1. Zr3GeO8 (#121), point defect N_O, Wyckoff 8i, at 0.21 0.21 0.41 in direct coordinates: hybrid DFT (HSE06) (remark: further charges may be stable) (+2/+3) triple donor level above the valence band 1.49 eV, (+2/+3) triple donor level below the conduction band 4.24 eV, (+1/+2) double donor level above the valence band 1.54 eV, (+1/+2) double donor level below the conduction band 4.19 eV, (-1/+1) transition level above the valence band 2.04 eV, (-1/+1) transition level below the conduction band 3.68 eV
2. Cu3Ga3Te4Se2 (#5), point defect V_Te, 4c position, (x, y, z) = (0.17, 0.26, 0.17): DD-RSH-CAM (remark: further charges may be stable) (-2/0) transition level above the valence band 1.13 eV, (-2/0) transition level below the conduction band 0.54 eV
3. Tb3ONSe2 (C2/m), Se on N's site: hybrid DFT (HSE06) (remark: 4f levels left out) (0/+1) donor level above the valence band 2.88 eV, (0/+1) donor level below the conduction band 0.06 eV
4. CuMg2InS4 (I-42m), Li on Mg's site: r²SCAN with HSE06 band edges (remark: further charges may be stable) (-1/0) acceptor level above the valence band 0.60 eV, (-1/0) acceptor level below the conduction band 1.80 eV
5. amorphous InGaZnO4, point defect Si_O, site-to-site average: hybrid DFT (HSE06) (remark: this method failed its lab check; a learned potential made the glass; only 2 of 6 sites gave a value) (0/+1) donor level above the valence band 2.74 eV
6. alpha-quartz SiO2 (#154), (Hf_Si–K_i) defect complex: DFT (r2SCAN) (remark: the host may rearrange around Hf_Si–K_i(-1)) (-1/+1) transition level above the valence band 5.48 eV
7. Rb2GeS3 (#12), point defect P_S, 4g site at (0, 0.26, 0): hybrid DFT (HSE06) (0/+1) donor level above the valence band 1.42 eV, (0/+1) donor level below the conduction band 1.97 eV, (-1/0) acceptor level above the valence band 1.74 eV, (-1/0) acceptor level below the conduction band 1.65 eV
8. Cu2HgGeSeS3 (#8), point defect V_Hg: r²SCAN with HSE06 band edges (-1/0) acceptor level above the valence band 0.14 eV, (-1/0) acceptor level below the conduction band 0.80 eV, (-2/-1) double acceptor level above the valence band 0.17 eV, (-2/-1) double acceptor level below the conduction band 0.77 eV
9. β-Ga2O3 (#12), (Cl_O–N_O) defect complex: hybrid DFT (HSE06) (remark: Cl_O–N_O(+4) may not be converged) (+2/+4) transition level above the valence band 0.39 eV, (+2/+4) transition level below the conduction band 3.80 eV
10. Tb2SiCl2 (#164), point defect Zr_Tb: r²SCAN+rVV10 with HSE06 band edges (remark: 4f levels left out) (0/+1) donor level above the valence band 0.18 eV, (0/+1) donor level below the conduction band 0.01 eV
11. CsErCdTe3 (Cmcm, no. 63), Fe-for-Er substitution: r²SCAN+rVV10 with HSE06 band edges (remark: 4f levels left out) (-1/0) acceptor level above the valence band 0.66 eV, (-1/0) acceptor level below the conduction band 1.54 eV, (-2/-1) double acceptor level above the valence band 2.20 eV, (-2/-1) double acceptor level below the conduction band 0.00 eV
12. Ag6SiO4(SeO4) (#141), point defect Ag_i: hybrid DFT (HSE06) (0/+1) donor level above the valence band 0.65 eV, (0/+1) donor level below the conduction band 0.16 eV